With RPBE, we obtain for LaIrSi3 (space group I4mm) a unit-cell volume of 185.8 Å³ and a number of atoms in the cell of 10.
With DFT (LDA), we obtain for A15 PdV₃ (space group Pm3̄n, #223) a unit-cell volume of 104.4 Å³, a number of formula units Z of 2 and a volume per atom of 13.05 Å³.
With CHGNet 0.3.0 (machine-learned potential), we obtain for Ruddlesden-Popper MoSr₂O₄ a unit-cell volume (14 atoms) of 210.0 Å³.
With DFT-r2SCAN, we obtain for Ni₅Ir₂Mn₂ (space group C2/m, #12) a unit-cell volume of 217.8 Å³ and a number of formula units Z of 2.
With r²SCAN+rVV10, we obtain for AlLiO₂ (space group Pnma, #62) a unit-cell volume of 122.7 Å³ and a number of formula units Z of 4.
Calculations on FeB-type TiSi with DFT-PBE yield a unit-cell volume of 119.6 Å³ and a number of atoms in the cell of 8.
Calculations on Mg3Zn2O5 (space group I4/mmm) with DFT-r2SCAN yield a unit-cell volume of 189.4 Å³, a number of atoms in the cell of 20 and a volume per atom of 9.468 Å³.
Calculations on ScB₉N (space group R3̄m, #166) with DFT-r2SCAN yield a unit-cell volume (hexagonal axes, 66 atoms) of 521.4 Å³ and a volume per atom of 7.900 Å³.
With DFT-HSE06, we obtain for L12 Ni₃V a unit-cell volume (4 atoms) of 44.28 Å³ and a volume per atom of 11.07 Å³.
Calculations on antiperovskite PbCa₃O with DFT-PBEsol yield a unit-cell volume of 110.5 Å³ and a number of atoms in the cell of 5.
Calculations on LuKPo₂ (space group P6₃/mmc, #194) with DFT-PBEsol yield a unit-cell volume of 286.8 Å³ and a number of formula units Z of 2.
Calculations on Sr4Ni9O17 (space group C2) with PBE+U yield a unit-cell volume of 763.8 Å³, a number of formula units Z of 2 and a volume per atom of 12.73 Å³.
With DFT-r2SCAN, we obtain for Ti₇Mg₄N₁₂ (space group C2, #5) a unit-cell volume (Z = 2) of 461.8 Å³.
Calculations on RuTeSe (space group P2₁3, #198) with DFT-r2SCAN yield a unit-cell volume of 240.0 Å³, a number of formula units Z of 4 and a volume per atom of 20.00 Å³.
With DFT-PBE, we obtain for WZrS4 (space group I-4) a unit-cell volume (12 atoms) of 323.0 Å³.
Calculations on elpasolite FeNaCs₂Cl₆ with DFT-r2SCAN yield a unit-cell volume (Z = 4) of 1109 Å³.
With DFT-r2SCAN, we obtain for Hf2TiN2 (space group Immm) a unit-cell volume (10 atoms) of 129.8 Å³ and a volume per atom of 12.98 Å³.
With DFT-PBEsol, we obtain for Al2Se2Te (space group I41md) a unit-cell volume (Z = 4) of 558.8 Å³ and a volume per atom of 27.94 Å³.
Calculations on SnNi₈ (space group I4/mmm, #139) with DFT-r2SCAN yield a unit-cell volume (Z = 2) of 206.3 Å³.
Calculations on Sr₃BaO₄ (space group Cmmm, #65) with SCAN+rVV10 yield a unit-cell volume of 288.5 Å³ and a number of formula units Z of 2.
With SevenNet-l3i5 (machine-learned potential), we obtain for VSeO₅ (space group Pnma, #62) a unit-cell volume of 413.3 Å³ and a number of atoms in the cell of 28.
With DFT-r2SCAN, we obtain for Ti6Co16Si7 (space group Fm-3m) a unit-cell volume of 1360 Å³ and a number of formula units Z of 4.
Calculations on HfSTe (space group P6₃mc, #186) with DFT (LDA) yield a unit-cell volume (6 atoms) of 143.6 Å³ and a volume per atom of 23.93 Å³.
With PBE+D3(BJ), we obtain for ZnSn₂CuO₄ (space group P4/nmm, #129) a unit-cell volume (16 atoms) of 233.3 Å³ and a volume per atom of 14.58 Å³.